When In₂CuAsSe₂ (space group No. 119) is calculated with r2SCAN+rVV10, the energy above the hull (EAH) is 9 meV/atom, the energy of cohesion is 3.45 eV atom⁻¹, the electronic DOS g(EF) is 0.004 per eV per atom, the Sommerfeld constant without mass enhancement is 0.054 mJ/(mol K²) and the D_calc is 5.71 g/cm³.